Within HSE06 hybrid DFT, the (010) facet of C6H6CdN10O2S in #2 (top layer H, then a half layer of H and O, from the bulk band edges) is found to have a conduction band minimum below the vacuum level of 1.83 eV.